First-principles data

At the GFN1-xTB (tight binding) level, In4PAs3 (Cm) shows a volume of the unit cell (16 atoms) of 442.2 Å³.
At the PBE level, trigonal Cl2 K1 Tl1 (P-3m1, trigonal) shows a volume of the conventional unit cell (Z = 1) of 130.4 Å³.
According to SOGGA, skutterudite iridium triantimonide has a cell volume of 788.9 Å³ and a number of formula units Z of 8.
At the PET-OMat-S (machine-learned potential) level, tetragonal As1 O8 P1 Sc2 (I-4m2, tetragonal) shows a cell volume V (24 atoms) of 274.1 Å³.
According to LDA, hexagonal B1 C1 K1 (P-6m2, hexagonal) has a unit cell volume of 32.78 Å³ and a number of atoms in the cell of 3.
At the r2SCAN level, trigonal Ba1 Si8 Sr3 (P-3m1, trigonal) shows a conventional cell volume (12 atoms) of 288.3 Å³ and a volume per atom of 24.03 Å³.
According to r²SCAN+rVV10, rhombohedral O2 Rb1 Y1 (R-3m, rhombohedral) has a unit-cell volume (hexagonal axes) of 202.3 Å³, a number of atoms in the cell of 12 and a volume per atom of 16.86 Å³.
According to HSE06, V2MoSi2 (P4/mbm) has a unit-cell volume (10 atoms) of 132.0 Å³ and a volume per atom of 13.20 Å³.
According to PBE, cubic B1 O3 Sb1 (P213, cubic) has a conventional cell volume of 516.0 Å³, a number of atoms in the cell of 20 and a volume per atom of 25.80 Å³.
According to PBE+D3, As2Se3 (P21/c) has a unit cell volume of 523.6 Å³ and a number of formula units Z of 4.
According to r2SCAN, zinc-blende gallium nitride has a volume of the conventional unit cell (8 atoms) of 91.56 Å³.
At the PET-OMAD-S (machine-learned potential) level, hexagonal Al1 Hf1 N3 Zr3 (P-6m2, hexagonal) shows a conventional cell volume of 220.9 Å³ and a number of atoms in the cell of 16.
According to r2SCAN, orthorhombic La2 P1 Pt6 Zn1 (Pmmn, orthorhombic) has a unit cell volume of 394.4 Å³ and a number of atoms in the cell of 20.
According to HSE06+D3, VOF2 (P4mm) has a cell volume V of 54.40 Å³ and a number of formula units Z of 1.
According to HISS+SOC, orthorhombic Nb1 Rb2 S6 Ta1 (Imm2, orthorhombic) (remark: doubtful: the cells may differ in a second way, such as a distortion that only some of them made, so their differences needn't come from the stated change) has a cell volume V of 545.5 Å³ and a number of formula units Z of 2.
According to PBEsol, Au2Ag6P (Immm) has a unit-cell volume of 297.8 Å³, a number of atoms in the cell of 18 and a volume per atom of 16.55 Å³.
At the r2SCAN level, orthorhombic Hf1 O8 Ti1 Zr2 (C222, orthorhombic) shows a volume of the unit cell of 324.0 Å³, a number of formula units Z of 2 and a volume per atom of 13.50 Å³.
According to r²SCAN+rVV10, rhombohedral Li2 Mg1 N2 Zn1 (R3m, rhombohedral) has a cell volume (hexagonal axes) of 176.4 Å³ and a number of formula units Z of 3.
According to r2SCAN, orthorhombic Ca1 Mg1 Se4 Zn2 (Amm2, orthorhombic) has a unit-cell volume of 444.8 Å³ and a number of atoms in the cell of 16.
According to HSE06, orthorhombic Hf1 Ru2 Sc1 (Immm, orthorhombic) has a unit cell volume of 131.5 Å³ and a number of formula units Z of 2.
At the HSE06 level, tetragonal Ba2 Mo1 O6 Zn1 (P4/mmm, tetragonal) shows a unit-cell volume of 136.8 Å³ and a number of atoms in the cell of 10.
According to r2SCAN, MgPd2In2 (P-3m1) has a volume of the conventional unit cell of 96.55 Å³ and a number of atoms in the cell of 5.
According to r²SCAN+rVV10, tetragonal Ag2 Ga1 Te4 Tl1 (I-4, tetragonal) has a unit cell volume (16 atoms) of 516.8 Å³ and a volume per atom of 32.30 Å³.
According to r²SCAN+rVV10, Co4Ni3 (R-3m) has a volume of the unit cell (hexagonal axes, Z = 3) of 220.5 Å³.